When CoCaBaN2 (C2/m, monoclinic) is calculated with r²SCAN, the volume is 19.1 Å³/atom. We ran r²SCAN on the (100) surface of Ba2Si3O8 (P21, monoclinic) (O termination above Ba, from the bulk band edges) and found that its surface electron affinity is 1.19 eV. When electron transport in NdRbO2 (R-3m, rhombohedral) is calculated with HSE, the Seebeck coefficient at 900 K (doping 1e+18 per cm³) is -675 μV/K, the Seebeck coefficient at 900 K (doping 1e+19 per cm³) is -477 μV/K, the Seebeck coefficient at 900 K (doping 1e+20 per cm³) is -282 μV/K and the Seebeck coefficient at 900 K (doping 1e+21 per cm³) is -116 μV/K. When Cu2HfMg (Fm-3m, cubic) is calculated with r²SCAN, the nearest neighbours (Hf–Cu) is 2.73 Å and the nearest neighbours (Mg–Cu) is 2.73 Å. We ran r²SCAN on Mg3RhAl3Si2 (P-62m) and found that its interband ε2 (0.5 eV) is 13, its interband ε2 (0.75 eV) is 17, its interband ε2 (1 eV) is 17, its interband ε2 (1.25 eV) is 19, its interband ε2 (1.5 eV) is 21 and its interband ε2 (2 eV) is 24. We ran r2SCAN+rVV10 on a film of NbSe2(0001) [P63/mmc] on LiI(100) [Fm-3m] and found that its shortest distance across is 3.78 Å and its interface dipole is 0.359 eV. We ran r2SCAN+rVV10 on SnIn2NiTe (P4/mmm, tetragonal) and found that its states at the Fermi level per eV per atom of its element (Te 5p) is 0.24. When AuHf3N (Pm-3m, cubic) is calculated with r²SCAN (remark: metallic, and in good metals electrons carry most of the heat), the bulk over shear modulus is 2.00, the longitudinal sound speed is 4.60 km/s, the transverse sound speed is 2.52 km/s, the mean sound speed is 2.81 km/s, the Debye temperature is 326 K and the minimum lattice thermal conductivity is 0.81 W/(m K). When NiTiB (Cmcm, orthorhombic) is calculated with r²SCAN, the permittivity at 633 nm (ε1) is 7.1 and the permittivity at 633 nm (ε2) is 24. We ran r2SCAN, for the best-conducting or the mean polarisation on Sc2Si (Pnma, orthorhombic) (remark: above a zero of ε1 at 0.27 eV that is too damped to count) and found that its energy of the lowest plasmon for the best-conducting or the mean polarisation is 15.47 eV. We ran r2SCAN+rVV10 on amorphous Al0.89Si0.11O1.55 (remark: a learned potential made the glass; this method failed its lab check; its conductivities tend to be low) and found that its Allen-Feldman thermal conductivity (600 K) is 1.76 W/(m K). When CaRu2Al2B (P4/mmm) is calculated with r²SCAN, the volume is 16.2 Å³/atom. We ran r²SCAN on V2Ta2TiB6 (Cmmm, orthorhombic) and found that its bulk modulus is 284 GPa. When AlGaZn2BeIr5 (P4mm, tetragonal) is calculated with r²SCAN, the formation energy is -0.53 eV/atom. We ran r2SCAN+U on CrAlMnO4 spinel (Imma, orthorhombic) (at 300 K) and found that its frequency below which heat is carried in 100 nm grains (50%) is 125 cm-1 and its frequency below which heat is carried in 100 nm grains (90%) is 319 cm-1. When InZr3CN (P-3m1, trigonal) is calculated with r²SCAN, the field gradient Vzz (N) is -0.48 ×10²¹ V/m², the field gradient's asymmetry (N) is 0.00, the quadrupole coupling size (N) is 0.237 MHz and the highest NQR line (N) is 0.177 MHz. When I41/amd TbVO4(100) on P-3m1 HfS2(0001) is calculated with r2SCAN+rVV10, the work of separation is 0.34 J/m², the shortest distance across is 2.91 Å and the interface dipole is 0.30 eV. When CrCl2 (Pnnm, orthorhombic) is calculated with r2SCAN+U, the electron density of states mass is 8.5 m_e, the effective density of conduction states at 300 K is 6.2e+20 per cm³, the distance to the next conduction band of its spin is 0.00 eV, the hole mass is 5.4 m_e, the hole density of states mass is 6.4 m_e and the effective density of valence states at 300 K is 4.1e+20 per cm³. We ran r²SCAN on ZnMg31O32 (Pm-3m, cubic) (at 600 K) and found that its cubic forces at classical thermal displacements percent of harmonic is 17 and its four phonon percent of heat carrying phonons scattering is 12. When La4PS3 (Pm-3m, cubic) is calculated with r2SCAN+rVV10, the interband ε2 (0.5 eV) is 9.3, the interband ε2 (0.75 eV) is 2.1, the interband ε2 (1 eV) is 1.3, the interband ε2 (1.25 eV) is 1.2, the interband ε2 (1.5 eV) is 0.99 and the interband ε2 (2 eV) is 1.6. We ran r2SCAN+U+rVV10 on VHg3S2F6 (C2/m, monoclinic) and found that its hole mass (along b) is 2.2 m_e and its hole mass (at 22° from [101]) is 7.3 m_e. We ran HSE06 with spin–orbit coupling on electron transport in BaAl2P4O14 (P-1, triclinic) and found that its Seebeck coefficient at 900 K (doping 1e+18 per cm³) is -577 μV/K, its Seebeck coefficient at 900 K (doping 1e+19 per cm³) is -380 μV/K, its Seebeck coefficient at 900 K (doping 1e+20 per cm³) is -191 μV/K and its Seebeck coefficient at 900 K (doping 1e+21 per cm³) is -45 μV/K. We ran HSE on interstitial H in Bi6WO12 (R-3) (remark: further charges may be stable) and found that its transition level above valence band (+1/-1) is 2.91 eV and its transition level below conduction band (+1/-1) is 0.42 eV. When Al4Sc5 (P63/mcm, hexagonal) is calculated with r²SCAN, the states at the Fermi level is 0.84 per eV per atom.